Computed values

r2SCAN gives KAlN<sub>4</sub>H<sub>8</sub> [C222<sub>1</sub>] a volume per atom of 10 Å3/atom.

r2SCAN predicts that Co<sub>2</sub>Hf<sub>3</sub>Si<sub>3</sub> [Cmcm] has a shear modulus of 112 GPa and an E of 279 GPa.

PBEsol gives In<sub>6</sub>K<sub>3</sub>Cs [I4mm] (remark: doubtful: the cell and its end members may not have kept one structure) a ΔE<sub>mix</sub> vs. I4/mmm Cs<sub>2</sub>In<sub>3</sub> and I4/mmm K<sub>2</sub>In<sub>3</sub> of 6.838 meV/atom.

r2SCAN shifted to the HSE06 gap gives DySeO<sub>3</sub>Cl [Pnma] a refractive index in the long-wavelength limit of 1.79, a high-frequency dielectric constant of 3.20, a RI at 589 nm of 1.82, an optical birefringence (λ → ∞) of 0.094, a birefringence at a wavelength of 589 nm of 0.101 and an Abbe's number of 42.

r2SCAN predicts that AlFeV<sub>6</sub> [Pm-3] has a nearest-neighbour V–V distance of 2.29 Å, a minimum vanadium–iron bond distance d<sub>min</sub> of 2.62 Å and a minimum vanadium–aluminum bond distance d<sub>min</sub> of 2.65 Å.

r2SCAN gives VSrSbO<sub>6</sub> [P-31c] a shear modulus of 43.6 GPa, an E of 115 GPa, a Poisson ratio (ν) of 0.32, a mass density of 4.80 g/cm3, a bulk modulus of 92.7 GPa and a universal anisotropy of 1.7.

r2SCAN+rVV10 predicts that SnMgBaS<sub>4</sub> [Fdd2] has a mean Ba Bader volume of 26.9 Å3, a mean Mg Bader volume of 6.5 Å3, a mean Sn Bader volume of 18.0 Å3 and a mean S Bader volume of 34.2 Å3.

r2SCAN with HSE06 band edges gives Co on Mg's site in Mg5ZnO6 [C2/m] (site 2a at 0 0 0) (remark: further charges may be stable) a double donor level (+2/+1) above E<sub>v</sub> of 0.74 eV, a double donor level (+2/+1) below E<sub>c</sub> of 4.76 eV, a donor level (+1/0) above E<sub>v</sub> of 2.34 eV, a donor level (+1/0) below E<sub>c</sub> of 3.16 eV, an acceptor level (0/-1) above E<sub>v</sub> of 4.45 eV and an acceptor level (0/-1) below E<sub>c</sub> of 1.06 eV.